Calculated properties

compound  symmetry  functional  result
Bi3Te2Se  P-3m1  r2SCAN+rVV10  mean Bader atomic volume of bismuth 29.6 Å^3; mean Bader atomic volume of tellurium 40.3 Å^3; mean Bader atomic volume of selenium 30.7 Å^3
AlB2Ru5Zr2  No. 127  r2SCAN meta-GGA  mean Bader atomic volume of zirconium 12.2 Å^3; mean Bader atomic volume of ruthenium 17.4 Å^3; mean Bader atomic volume of aluminum 6.2 Å^3; mean Bader atomic volume of boron 7.7 Å^3